DFT results

[r2SCAN+rVV10] SnTmRbBr6 (P312): electron DOS effective mass = 2.1 m_e, electron effective density of states (Nc) at 300 K = 7.8e+19 per cm³, spacing of the two lowest CBs = 0.14 eV, hole effective mass = 5.4 m_e, valence band DOS mass = 5.9 m_e, effective density of states in the valence band at 300 K = 3.6e+20 per cm³
[r2SCAN+U] GaCu2DySr2O7 (Ima2) (remark: 4f levels left out): energy above the hull (EAH) = 0.0 meV/atom, mass density = 6.39 g/cc, net magnetic moment excluding 4f moments = 0.00 μB per formula unit
[r2SCAN+U] Cr2Ca2O7 (P-1): mean Bader effective charge Q_B of Ca = 1.65 e, mean Bader effective charge Q_B of Cr = 2.12 e, mean Bader effective charge Q_B of O = -1.08 e
[PBEsol] (12-32) SrSb3O6 surface (R-3) (remark: perhaps lowered by a distortion): γ_surf = 0.06 J m-2
[r2SCAN+rVV10 with HSE06 band edges] hexagonal antiperovskite Ba3SbN, Sb_i center, in the growth regime where the defect forms most readily: formation energy at the VBM for charge state +1 = 3.13 eV, formation energy at the VBM for charge state -1 = 3.90 eV
[r2SCAN] Mg2AlO2(BO3) (Pbam), no spin: bulk modulus K = 174 GPa
[r2SCAN] V2Te3 (P21/m): C44 = 36.3 GPa, C55 = 36.0 GPa, C66 = 32.2 GPa, C15 = 1.1 GPa, C25 = 4.3 GPa, C35 = 2.9 GPa
[r2SCAN+rVV10] P63/mmc Hf(0001) on Fd-3m Si(100): shortest nearest-neighbour distance across the interface = 2.61 angstrom, interface dipole barrier = 0.0300 eV